Calculated properties

| Compound | Space group | Theory | Remark | Result |
|---|---|---|---|---|
| TaW₄ intermetallic | R3̄m | PET-OMat-S (machine-learned potential) | - | unit-cell volume (hexagonal axes, Z = 3) 247.6 Å³ |
| ScPd2Sn2 | Pmmn | r²SCAN | - | unit-cell volume (Z = 2) 203.0 Å³ |
| platinum tin oxide (PtSnO₄) | Cmmm | r²SCAN | - | unit-cell volume 138.0 Å³; number of atoms in the cell 12 |
| calcium titanium rhenium oxide (Ca₂TiReO₆) | P2₁/c | r2SCAN+U | - | unit-cell volume (20 atoms) 229.4 Å³; volume per atom 11.47 Å³ |
| lithium iron oxide (Li₃Fe₂O₅) | P1̄ | r2SCAN+U | - | unit-cell volume 172.4 Å³; number of atoms in the cell 20 |
| In₂Se (diindium selenide) | P3̄m1 | HSE06 | - | unit-cell volume 84.18 Å³; number of formula units Z 1; volume per atom 28.06 Å³ |
| cubic indium mononitride | - | GFN1-xTB (tight binding) | - | unit-cell volume (8 atoms) 139.3 Å³ |
| Ru₂PdBe₂ intermetallic | I4/mmm | r²SCAN | - | unit-cell volume 114.2 Å³; number of atoms in the cell 10 |
| MoS₃ (molybdenum(VI) sulfide) | Pnma | r2SCAN+rVV10 | - | unit-cell volume (Z = 4) 391.6 Å³; volume per atom 24.47 Å³ |
| Ti3CN2 | P-3m1 | r²SCAN | - | unit-cell volume (6 atoms) 58.17 Å³; volume per atom 9.694 Å³ |
| Zn4Te3Se | P-43m | PET-MAD-S 1.6 (machine-learned potential) | - | unit-cell volume 216.0 Å³; number of formula units Z 1 |
| Sn₄SbAs₂ | Fmm2 | PET-OMat-S (machine-learned potential) | - | unit-cell volume (28 atoms) 881.2 Å³ |
| Cr₂WCo₅ intermetallic | Cmmm | HSE06 | doubtful: the cell isn't fully relaxed | unit-cell volume 208.5 Å³; number of atoms in the cell 16 |
| hafnium indium gallium boride (Hf₂₄In₇Ga₈B₂₄) | P6̄2m | r²SCAN | - | unit-cell volume 918.5 Å³; number of atoms in the cell 63 |
| strontium palladium arsenide (SrPd₃As₂) | C2/m | r²SCAN | - | unit-cell volume (36 atoms) 677.9 Å³ |
| Heusler TiNi2Ga | Fm-3m | PBEsol | - | unit-cell volume (16 atoms) 196.1 Å³ |
| B₅N₃As₂ | Imm2 | PET-OMAD-S (machine-learned potential) | - | unit-cell volume 170.8 Å³; number of atoms in the cell 20 |
| Pt₂ZnGa₂ intermetallic | P3̄m1 | r2SCAN+D3(BJ)-ATM+SOC | - | unit-cell volume 79.92 Å³; number of atoms in the cell 5; volume per atom 15.98 Å³ |
| Ni₂Cu₂TeO₆ | C2/m | PBEsol | - | unit-cell volume 242.1 Å³; number of atoms in the cell 22; volume per atom 11.00 Å³ |
| LiF | Fm-3m | RPBE | - | unit-cell volume (Z = 4) 71.84 Å³ |
| ordered FeGa₀.₅Al₀.₅ | I4/mmm | r²SCAN | - | unit-cell volume (8 atoms) 102.9 Å³; volume per atom 12.86 Å³ |
| CsGaF4 | Pmmn | PBEsol | - | unit-cell volume (24 atoms) 381.4 Å³ |
| MgCd3S4 | Amm2 | LDA | - | unit-cell volume (16 atoms) 373.4 Å³; volume per atom 23.34 Å³ |
| zirconium tantalum germanide (Zr₂TaGe₆) | C222 | PBEsol | - | unit-cell volume (18 atoms) 305.1 Å³ |
| Sc₄IrCu₂Zn intermetallic | R3̄m | r2SCAN+D3(BJ)-ATM | - | unit-cell volume (hexagonal axes) 408.6 Å³; number of atoms in the cell 24; volume per atom 17.02 Å³ |
| Co₂Ge (dicobalt germanide) | Pnma | PET-OMat-S (machine-learned potential) | - | unit-cell volume (12 atoms) 139.0 Å³; volume per atom 11.58 Å³ |
| chromium molybdenum boride (CrMoB₄) | P6/mmm | MS-PBEl | doubtful | unit-cell volume 100.1 Å³; number of atoms in the cell 12 |
| ordered FeSn₀.₅Si₀.₅ | Immm | HSE06 | - | unit-cell volume 98.50 Å³; number of atoms in the cell 8 |
| silver gallium germanide (AgGa₂Ge) | P4/mmm | WC | - | unit-cell volume 71.91 Å³; number of formula units Z 1; volume per atom 17.98 Å³ |
| Al₂In₃BN₆ | P3m1 | r²SCAN | - | unit-cell volume (Z = 1) 147.0 Å³; volume per atom 12.25 Å³ |
| WAs2 | Cmc21 | r²SCAN | - | unit-cell volume 205.5 Å³; number of atoms in the cell 12 |
| silver lanthanum oxide (AgLaO₂) | P6₃/mmc | PBE+D3 | - | unit-cell volume 157.3 Å³; number of atoms in the cell 8 |